Crystal  Space group  System  Theory  γ [mJ/(mol K²)]
Pd2Cu  I4/mmm  -  PBEsol+DMFT  8.358
TiPd2Co  P4/mmm  on the lattice of HfPd2Co  PBEsol+DMFT  39.124
orthorhombic Ru$_{3}$Co$_{2}$Cu(010) surface  Amm2, no. 38  3.9 Å slab  PBEsol+DMFT  51.702
B19 TiPt  Pmma, no. 51  -  PBEsol+DMFT  5.730
D019 MoCo$_{3}$  -  -  PBEsol+DMFT  18.976
orthorhombic MgRuGa  Cmcm, no. 63  -  PBEsol+DMFT  2.859
rhombohedral NiHf  R$\bar{3}$m, no. 166  -  PBEsol+DMFT  2.908
CaNi3ZnAl  P2/m  -  PBEsol+DMFT  9.216